formula  symmetry  functional  result
rock-salt lanthanum bismuthide  -  PET-MAD-S 1.6 (machine-learned potential)  unit cell volume (8 atoms) 294.8 Å³; volume per atom 36.84 Å³
LaVO4  P21/c  DFT-r2SCAN  conventional cell volume (24 atoms) 334.3 Å³; volume per atom 13.93 Å³